{"formula": "CaCd3Zn2S6", "sg": "P3m1, trigonal", "xc": "PET-MAD-S 1.6 (machine-learned potential)", "volume of the conventional unit cell (Z = 1) [Å³]": 290.1}